Simulation summary

compound	space group	case	theory	remark	result
Ba₂ZnSeO₆	Fm3̄m, #225	biaxially strained by +2.4% in the (001) plane	DFT (LDA)	-	lowest optical phonon at the zone centre (negative if imaginary) 95.76 cm⁻¹
LaMgPd	P6̄2m, #189	-	r2SCAN+rVV10	-	theoretical band gap 0.0 eV
C16H6O10Ti2	I4122	at 300 K	r2SCAN+rVV10	-	median speed (heat carriers) 2.3 km/s
RuPt	Pmma, #51	-	DFT (LDA)	-	volume 14 Å³ per atom
a-HfSiO₄/RuTi interface	-	-	DFT-r2SCAN	a learned potential made the glass; this method failed a lab check: effective work function on HfO₂	effective work function 4.125 eV
Ba2Rh4InSn3	P-4m2	-	DFT-r2SCAN	-	mean Bader charge (Ba) 1.26 e; mean Bader charge (Rh) -0.88 e; mean Bader charge (In) 0.37 e; mean Bader charge (Sn) 0.21 e
Y₂CoNi₄Si₃	P4̄m2, #115	-	DFT-r2SCAN	-	volume 15 Å³ per atom
MgLa₄Cu (110)	P4/mmm, #123	slab thickness = 10.4 Å	DFT-PBEsol	-	surface energy 0.9 J/m²
KPrTe₂	R3̄m, #166	-	r2SCAN with spin–orbit coupling	-	undoped Seebeck coefficient (600 K) -61 μV/K; undoped Seebeck coefficient (900 K) -141 μV/K
Cs₂MgBe₂Se₄	C2/m, #12	-	DFT-HSE06	-	theoretical least direct gap 3.37 eV; theoretical band gap with spin-orbit coupling 3.35 eV
K₂Hg(SO₄)₂	R3̄m, #166	-	DFT-r2SCAN	-	mean electron mass 0.57 electron masses
CaCu4Al8	I4/mmm	-	DFT-r2SCAN	-	resistivity rise at 300 K 0.39 % per K; resistivity at 77 K 1.1 μΩ cm; resistivity of 8nm wire along best of three axes at 300 K 25 μΩ cm; current weighted mean free path at 300 K 20 nm; Drude lifetime at 300 K 23 fs; electronic thermal conductivity by Wiedemann Franz at 300 K 72 W/(m K)